amorphous C51H31Si18 at 1.798 g/cm³; r²SCAN+rVV10 (remark: a learned potential made the glass; this method failed its lab check; its conductivities tend to be low); AF thermal conductivity at 300 K: 0.667 W/(m K); coefficient of thermal diffusivity at 300 K: 0.413 mm²/s
amorphous 63.9SiO2-21.1Y2O3-15Al2O3 (mol%); r²SCAN+rVV10 (remark: a learned potential made the glass; this method failed its lab check; its conductivities tend to be low); AF thermal conductivity at 300 K: 0.820 W/(m K); coefficient of thermal diffusivity at 300 K: 0.386 mm²/s
amorphous Si78La22 oxynitride with 35% N; r²SCAN+rVV10 (remark: a learned potential made the glass; this method failed its lab check; its conductivities tend to be low); AF thermal conductivity at 300 K: 0.773 W/(m K); coefficient of thermal diffusivity at 300 K: 0.404 mm²/s
amorphous 42Ga2O3-26.1In2O3-31.9WO3 (mol%); r²SCAN+rVV10 (remark: a learned potential made the glass; this method failed its lab check; its conductivities tend to be low); AF thermal conductivity at 300 K: 0.689 W/(m K); coefficient of thermal diffusivity at 300 K: 0.292 mm²/s